MgAg7Zn2Sb2 [Cmmm] | r2SCAN meta-GGA | interband ε_2 at 3 eV 11 | interband ε_2 at 5 eV 4.1
YMgInGe2 (yttrium magnesium indium germanide) [P3m1, no. 156] | r2SCAN meta-GGA | free-carrier plasma frequency 1.33 eV | root-mean-square Fermi velocity 4.12 ×10⁵ m/s | ρ_0 × λ 126 ×10⁻¹⁶ Ω m² | minimum plasma frequency 1.25 eV | maximum plasma frequency 1.48 eV | ρλ along the most favorable axis 111 ×10⁻¹⁶ Ω m²
coesite (SiO2) | r2SCAN meta-GGA | mass density 2.90 g/cm³ | formation energy ΔE_cp relative to the most competing phases 14 meV/atom | atomisation energy per atom 6.46 eV atom⁻¹ [experiment: density = 2270 kg/m³ (α tridymite), cohesive energy = 6.3685 eV per atom (coesite, 0 K)]
C16H13Br2ClN2O3 [P21, no. 4] | r2SCAN+rVV10 | [101]-direction electron mass 3.5 mₑ | electron effective mass along b 48 mₑ
Ti2NbIn [Cmcm] | r2SCAN meta-GGA | absorption cross section per unit volume of a small sphere in water from 400 to 700 nm 13 μm²/μm³ | absorption cross section per unit volume of a small sphere in water from 700 to 1350 nm 5.2 μm²/μm³
BiPO4 [P21/m], at 600 K | r2SCAN meta-GGA | cubic-to-harmonic force ratio in percent at classical thermal displacements 18 | four-phonon share of heat-carrying phonon scattering in per cent 25 | wave-like tunneling share of κ_L in percent 23
SrPb2Br6·5H2O [C2/c, no. 15] | r2SCAN meta-GGA | electron effective mass 1.60 mₑ
W-Mo-Sn compound WMoSn [I4/mmm, no. 139], +0.5% biaxial strain in the (001) plane | DFT (PBEsol) | lowest zone-center optical phonon frequency (negative if imaginary) 62.25 cm⁻¹
Zr-Rh-Ga compound ZrRhGa2 [Cmcm, no. 63] | r2SCAN meta-GGA | elastic stiffness constant C11 236 GPa | elastic stiffness constant C12 107 GPa | elastic stiffness constant C13 139 GPa | elastic stiffness constant C22 257 GPa | elastic stiffness constant C23 94.2 GPa | elastic stiffness constant C33 202 GPa
RuP2(101) [Pnnm] on top of Ga2O3(100) [C2/m] | r2SCAN+rVV10 with HSE06 band edges | valence band lineup (RuP2 measured from Ga2O3) 3.48 eV | conduction band lineup (RuP2 measured from Ga2O3) 0.360 eV
LiIrF6 (lithium iridium fluoride) [R-3, no. 148] | r2SCAN meta-GGA | electron eff. mass (ab plane) 38 mₑ | electron effective mass along [001] 27 mₑ
MoOF3 [Cm, no. 8], at 300 K | r2SCAN+U+rVV10 | median phonon group velocity (heat-carrying modes, minimum-κ direction) 1.5 km/s | median lifetime of phonons carrying heat along the worst-conducting direction 5.3 ps